Computed values

Formula & Space group & Case & Method & Result \\
\hline
AuCu2S2 & I4/mmm & - & r2SCAN+D3(BJ) & density of states within about 0.2 eV of the Fermi energy 0.193 states/eV per atom \\
Y2PdGe & Amm2 & - & HSE06 & density of states within about 0.2 eV of the Fermi energy 0.352 states/eV per atom; mean magnitude of the group velocity on the Fermi surface 4.331 10⁵ m/s \\
Nb4N5 & I4/m & under biaxial strain of +1.6% in the (001) plane & TASK & density of states within about 0.2 eV of the Fermi energy 0.223 states/eV per atom \\
Na2PtP2 & Cmcm & - & PBEsol & density of states within about 0.2 eV of the Fermi energy 0.134 states/eV per atom \\
Ta2Si & I4/mcm & +1.6% uniaxial deformation along [110] & PBEsol & density of states within about 0.2 eV of the Fermi energy 0.557 states/eV per atom; E_strained − E_unstrained 3.770 meV/atom; σ_uniaxial (tensile > 0) 4.840 GPa \\
Au5Sn & C2/m & - & OFR2 & density of states within about 0.2 eV of the Fermi energy 0.287 states/eV per atom \\
Ru2NiAl3 & P-3m1 & at 5 GPa & mBEEF & density of states within about 0.2 eV of the Fermi energy 0.212 states/eV per atom \\
IrAgCu2Al4 & Cmm2 & - & r2SCAN & density of states within about 0.2 eV of the Fermi energy 0.268 states/eV per atom \\
MgScZr & I4mm & - & PBEsol & density of states within about 0.2 eV of the Fermi energy 0.796 states/eV per atom; mean magnitude of the group velocity on the Fermi surface 2.785 10⁵ m/s; VRH shear modulus G 33.55 GPa; Young's modulus (Voigt–Reuss–Hill average) 85.10 GPa; elastic stiffness constant C11 108.4 GPa; elastic stiffness constant C12 31.53 GPa \\
CoIrNiSi6 & P3m1 & - & LDA & density of states within about 0.2 eV of the Fermi energy 0.239 states/eV per atom \\
SnGe & Pmm2 & - & r2SCAN+SOC & density of states within about 0.2 eV of the Fermi energy 0.049 states/eV per atom \\
VB2 & R-3m & - & LDA & density of states within about 0.2 eV of the Fermi energy 0.200 states/eV per atom \\
SrCaAu2Zn2 & P-3m1 & (11-20) facet, 4.5 Å thin film & r2SCAN & density of states within about 0.2 eV of the Fermi energy 0.638 states/eV per atom \\
CoPt2Ni & P2/m & +2.4% biaxial (001) strain at constant perpendicular cell length & HSE06 & density of states within about 0.2 eV of the Fermi energy 0.326 states/eV per atom; spin polarisation in the vicinity of the Fermi level -11.35 %; max. atomic spin moment m_s 2.296 μ_B; E_strained − E_unstrained 22.80 meV/atom; average in-plane stress (tensile positive) 10.30 GPa \\
Pt2SnSi & P21/m & lattice parameters set to Pt2GaSi values & r2SCAN & density of states within about 0.2 eV of the Fermi energy 0.276 states/eV per atom \\
ScZrN & P-6m2 & - & TPSS & density of states within about 0.2 eV of the Fermi energy 0.370 states/eV per atom \\
Ti4AsInN2 & P-6m2 & lattice parameters set to Ti4AuInN2 values & MGGAC & density of states within about 0.2 eV of the Fermi energy 0.563 states/eV per atom \\
Pd2GeSi & Pmc21 & - & OFR2 & density of states within about 0.2 eV of the Fermi energy 0.238 states/eV per atom \\
TiNbSi2As2 & P4mm & - & PBEsol & density of states within about 0.2 eV of the Fermi energy 0.308 states/eV per atom; VRH shear modulus G 110.5 GPa; Young's modulus (Voigt–Reuss–Hill average) 266.8 GPa; elastic stiffness constant C11 279.3 GPa; elastic stiffness constant C12 94.75 GPa; elastic stiffness constant C13 77.50 GPa \\
MoPtNi2 & Pmm2 & - & r2SCAN & density of states within about 0.2 eV of the Fermi energy 1.086 states/eV per atom; mean magnitude of the group velocity on the Fermi surface 2.705 10⁵ m/s; ħω_p (directional average) 4.595 eV; ρ × λ (directional average) 7.658 10⁻¹⁶ Ω m² \\
Pd7Au3 & C2/m & (100) facet, 14.0 Å thin film & PBEsol & density of states within about 0.2 eV of the Fermi energy 1.378 states/eV per atom \\
LiPt4Ni2Pd2 & Imm2 & - & r2SCAN & density of states within about 0.2 eV of the Fermi energy 0.706 states/eV per atom; spin polarisation in the vicinity of the Fermi level -26.93 %; max. atomic spin moment m_s 1.077 μ_B \\
TaAsTe & P4/nmm & - & PBEsol & density of states within about 0.2 eV of the Fermi energy 0.591 states/eV per atom \\
Zr3N2 & R-3m & +1.2% uniaxial deformation along [1-100] & rev-vdW-DF2 & density of states within about 0.2 eV of the Fermi energy 0.517 states/eV per atom \\